{"compound": "YScMo2", "space_group": "P4mm", "method": "r2SCAN", "N_4d(EF) of Y in states/(eV·Y atom)": 0.92, "N_3d(EF) of Sc in states/(eV·Sc atom)": 0.76, "N_4d(EF) of Mo in states/(eV·Mo atom)": 0.65}